Computed values

PBEsol+D3 gives Hg2ZnTe3 (Imm2) a unit cell volume of 387.2 Å³, a number of formula units Z of 2 and a volume per atom of 32.27 Å³.

PET-OMat-S (machine-learned potential) gives Bi4Se3 (R-3m) a conventional cell volume (hexagonal axes, Z = 3) of 663.4 Å³.

PBEsol gives PtNiSi2 (Pmn21) a unit cell volume of 107.5 Å³ and a number of formula units Z of 2.

mBEEF gives scheelite-type BaWO4 (I41/a) a cell volume of 415.5 Å³, a number of atoms in the cell of 24 and a volume per atom of 17.31 Å³.

r²SCAN gives Ca2AuAs (Fm-3m) a unit cell volume of 377.0 Å³ and a number of atoms in the cell of 16.

r²SCAN gives SrZn2AlSi (Imm2) a cell volume of 195.5 Å³ and a number of atoms in the cell of 10.

r²SCAN gives CaMn6GaGe5 (P-6m2) a unit cell volume of 204.5 Å³ and a number of formula units Z of 1.

LDA predicts that wurtzite AlP has a unit cell volume (4 atoms) of 80.03 Å³.

rVV10 gives HfS2Br2 (P-1) a unit cell volume of 262.5 Å³, a number of atoms in the cell of 10 and a volume per atom of 26.25 Å³.

r2SCAN+rVV10 gives Mn3AlAs3 (Cm) a volume of the conventional unit cell (Z = 6) of 781.2 Å³.

r²SCAN gives Zr2SnN (P6_3/mmc) a unit cell volume of 138.4 Å³, a number of formula units Z of 2 and a volume per atom of 17.30 Å³.

PBEsol predicts that In2GaAlSb4 (R3m) has a unit cell volume (hexagonal axes) of 762.1 Å³ and a number of formula units Z of 3.

PBE predicts that Ruddlesden-Popper Sr3Mo2O7 (I4/mmm) has a volume of the conventional unit cell of 329.5 Å³ and a number of atoms in the cell of 24.

r²SCAN gives RhPtGe (F-43m) a volume of the conventional unit cell (12 atoms) of 190.3 Å³.

r²SCAN gives TmHO (F-43m) a cell volume (Z = 4) of 137.6 Å³ and a volume per atom of 11.47 Å³.

r2SCAN+rVV10 gives RbAgVTe3 (P21/m) a unit cell volume (12 atoms) of 355.2 Å³.

r²SCAN predicts that ordered Cd0.8Zn0.2S0.8Te0.2 (Imm2) has a unit cell volume (20 atoms) of 518.0 Å³ and a volume per atom of 25.90 Å³.

MACE-MPA-0 (machine-learned potential) predicts that AlGa3O6 (R3) has a unit cell volume (hexagonal axes) of 307.2 Å³ and a number of formula units Z of 3.

r²SCAN predicts that InAl3NSb3 (R3m) has a cell volume V (hexagonal axes) of 587.8 Å³ and a number of formula units Z of 3.

r²SCAN gives Ti2CrSn4 (P4/mmm) a unit cell volume (7 atoms) of 152.1 Å³.

r²SCAN gives Nd4Zn3Al (Im-3m) a volume of the conventional unit cell of 402.9 Å³ and a number of atoms in the cell of 16.

r2SCANh+SOC predicts that ScTlSe2 (R-3m) has a unit cell volume (hexagonal axes) of 312.5 Å³ and a number of atoms in the cell of 12.

PBE predicts that FeCo3PtNi3 (P-4m2) has a volume of the unit cell (Z = 1) of 93.48 Å³.

r²SCAN gives Rb2Hf6O13 (C2/m) a unit-cell volume of 652.7 Å³, a number of formula units Z of 2 and a volume per atom of 15.54 Å³.